r2SCAN run on Co7Ni5 (space group Pmm2) finished: unit cell volume = 127.6 Å³, number of atoms in the cell = 12
PBE run on Ca5Ni17Ge8 (space group Amm2) finished: unit cell volume (60 atoms) = 909.6 Å³
r2SCAN+rVV10 run on CdAl3SnAs5 (space group C222) finished: unit cell volume (Z = 4) = 986.8 Å³
r2SCAN run on AlSCl (space group P2_13) finished: cell volume (48 atoms) = 1226 Å³